Computed values

With PBEsol0, we obtain for monoclinic AuBiTe (C2/c) a computed lowest direct bandgap of 1.376 eV.